PBEsol predicts that tetragonal AuCu2AsSe4 (P-42m) has a mass density of 7.519 g/cm³, a mean NN distance of 2.501 Å, a lattice parameter a of 5.371 Å, a cell parameter along the c axis of 5.474 Å and an average distance from the Au site to its 6 nearest neighbors of 2.667 Å.
r2SCAN+rVV10 gives Mo5Si3 (100) (I4/mcm) on top of Mo (100) (Im-3m) an ideal work of separation of 4.98 J m-2, a closest atomic contact across the interface of 2.45 Å and a contact potential difference Φ(film) − Φ(substrate) of 0.550 eV.
r2SCAN+rVV10 gives CuGaO2 (01-12) (R-3m) on top of RuP2 (101) (Pnnm) an ideal work of separation of 1.32 J m-2, a closest atomic contact across the interface of 1.78 Å and a dipole-induced potential shift at the interface of -0.27 eV.
r2SCAN predicts that rhombohedral W2Cr3Si (R-3m) has a smallest chromium–chromium separation d_min of 2.36 Å, a minimum chromium–silicon bond distance d_min of 2.42 Å and a minimum tungsten–silicon bond distance d_min of 2.77 Å.
r2SCAN gives tetragonal MoFeNi2 (I-4m2) a volume of 12 A^3/atom.
r2SCAN gives triclinic CdZn2(BO3)2 (P1) an occupation n_4d per Cd atom of 9.9, a Cd 4d-band center vs. VBM (occupied states) of -6.54 eV, an occupation n_3d per Zn atom of 9.9, a Zn 3d-band center vs. VBM (occupied states) of -4.41 eV, an occupation n_2p per B atom of 1.0 and a B 2p-band center vs. VBM (occupied states) of -4.76 eV.
r2SCAN gives the (212) surface of tetragonal FeNiPt2 (P4/mmm) a surface energy γ of 2.1 J m-2.
r2SCAN gives rhombohedral Sc4Ir2PdGa (R-3m) a resistivity × MFP, worst axis of 14.8 ×10⁻¹⁶ Ω m².